Computed values

Q: What does DFT-r2SCAN give for KTbCr2O8 (space group P212121)?
A: The unit cell volume (Z = 4) is 706.6 Å³.

Task: estimate the PET-OMAD-S (machine-learned potential) result for CuInS2 (space group R3m).
Answer: unit-cell volume (hexagonal axes, Z = 3) 248.2 Å³ and volume per atom 20.69 Å³

Task: estimate the DFT-r2SCAN result for In6PSb5 (space group C222).
Answer: unit cell volume 802.7 Å³ and number of formula units Z 2

Task: estimate the LAK result for Ir2Pt2AlAs (space group P4mm).
Answer: unit cell volume 97.34 Å³, number of formula units Z 1 and volume per atom 16.22 Å³